With r2SCAN, we obtain for a (110)-oriented La6Ni6P17 surface (space group I-43m, No. 217) (outermost layer La2P5, subsurface 2 P) an electron work function of 4.1 eV.
With HSE06, we obtain for a (01-12)-oriented Ba2La2ZnW2O12 surface (space group R-3, No. 148) (outermost layer O, subsurface La, from the bulk band edges) a CBM depth below vacuum of 1.4 eV.
With HSE06, we obtain for AgGaSnSe4 (space group I-4, No. 82) an electron complexity factor (HSE06) of 1, an effective mass m* of electrons along the axis of smallest mass from the HSE06 hybrid functional of 0.17 mₑ, a largest principal electron effective mass (HSE06) of 0.26 mₑ, a minimum same-k energy spacing from the lowest conduction band to the next near the conduction band minimum in HSE06 of 1.76 eV, an assured Nv*K* for electrons (HSE06) of 1 and an assured m*_DOS,e (HSE06) of 0.18 mₑ.
With SevenNet-l3i5 (machine-learned potential), we obtain for Ta2IrAl3 (space group P63/mmc) a lowest zone-centre optic mode frequency (negative when imaginary) of 52.01 cm^-1.
With r2SCAN+rVV10, we obtain for 67.3Al2O3–14.5P2O5–18.2SiO2 glass (mol%) (remark: a learned potential made the glass) a mass per unit volume of 2.917 g/cc, an elastic modulus (E) of 120.516 GPa, an avg. CN of cations of 4.379, a mean bond length of 1.748 angstrom and an energy of formation of -3.039 eV/atom.
With r2SCAN, we obtain for Nb3CuC2S2 (space group P3m1, No. 156) a magnetic moment per atom of 0.0 μ_B/atom.
With r2SCAN+rVV10, we obtain for Si0.95Y0.05O0.439N1.024 glass (remark: a learned potential made the glass; this method failed its lab check; its conductivities tend to be low) an Allen–Feldman thermal conductivity κAF at T = 100 K of 0.437 W/m-K, an Allen–Feldman thermal conductivity κAF at T = 150 K of 0.703 W/m-K, an Allen–Feldman thermal conductivity κAF at T = 200 K of 0.909 W/m-K, an Allen–Feldman thermal conductivity κAF at T = 250 K of 1.06 W/m-K, an Allen–Feldman thermal conductivity κAF at T = 400 K of 1.34 W/m-K and an Allen–Feldman thermal conductivity κAF at T = 500 K of 1.44 W/m-K.
Calculations on CsCoIO6 (space group P312) with r2SCAN yield an electron DOS mass mde of 23 mₑ, a NC (300 K) of 2.7e+21 per cm³, an energy of the next same-spin conduction band above the lowest conduction band of 0.00 eV, a hole effective mass mh* of 18 mₑ, a mdh* of 13 mₑ and a hole effective density of states (Nv) at 300 K of 1.2e+21 per cm³.
Calculations on Sr3IrIn (space group Pmmn, No. 59) with r2SCAN yield a real part of the relative permittivity at 633 nm of -0.59 and an imaginary permittivity ε″ at 633 nm of 11.
With r2SCAN+rVV10, we obtain for the TaN(100)–ML BiOBr interface an interlayer spacing at the contact of 2.84 angstrom, a contact work function of 3.05 eV and a shift of the vacuum level caused by the 2D overlayer of 1.04 eV.
Calculations on TlGaSe2 (space group I4/mcm, No. 140) with r2SCAN + SOC (remark: The undoped crystal's own electrons and holes change the coefficient by 10 μV/K or more up to 10¹⁸ per cm³ at 600 K and up to 10¹⁹ at 900 K, and the second set's often at heavier doping and lower temperature too. Those values hang on the gap, and on giving electrons and holes the same relaxation time. r2SCAN usually makes a gap too narrow. HSE06 gives these bands a gap of 0.73 eV) yield an intrinsic Seebeck coefficient at 300 K with DOS scattering of -718 μV K⁻¹, an intrinsic Seebeck coefficient at 600 K with DOS scattering of -368 μV K⁻¹ and an intrinsic Seebeck coefficient at 900 K with DOS scattering of -264 μV K⁻¹.
With r2SCAN, we obtain for Ba2CuFeO3S (space group P4/nmm) (-2.4% biaxial strain in the (100) plane) an electronic DOS in a window of about ±0.4 eV centered on the Fermi energy of 0.143 states/eV per atom, a spin polarization near EF of -31.69 %, a largest atomic spin magnetic moment of 3.978 μ_B, an E_strained − E_unstrained of 9.227 meV per atom and a ⟨σ∥⟩ (tension positive) of -3.658 GPa.